formula  symmetry  functional  result
VCrSe₅  P2₁/m  r2SCAN+rVV10  cell volume V (14 atoms) 290.6 Å³
Hf₅InN₄  C2/m  BEEF-vdW  unit cell volume (20 atoms) 287.9 Å³